Computed values

Within r2SCAN meta-GGA, Ca3HfSi2O9 [P2_1/c] is found to have a M_tot per f.u. of 0.00 Bohr magnetons.